At the rev-vdW-DF2 level, InGeTe (space group R-3m) shows a depth of a free layer's highest filled level below the vacuum's of 5.354 eV, a net moment of a free layer of 0 μB per nm², a calculated excess of a free layer's least direct gap over its band gap of 0.07 eV and a calculated excess of a free layer's band gap over the crystal's of 0.07 eV.